First-principles data

formula & symmetry & system & theory & remark & result \\
\hline
TlAgThCl₆ & P3̄1c, trigonal & - & r2SCAN+rVV10 & - & electron density-of-states effective mass 30 m₀; CB effective density of states at 300 K 4.1e+21 cm^-3; energy difference between the first and second conduction bands 0.00 eV; m_h 2.1 m₀; hole DOS effective mass 3.0 m₀; valence-band effective DOS at 300 K 1.3e+20 cm^-3 \\
wurtzite AlN & - & Y-Ge pair (Y_Al–Ge_Al) & HSE06 & the host may rearrange around Ge_Al–Y_Al(-1) & defect magnetic moment μ in the q = -1 state 0 μ_B \\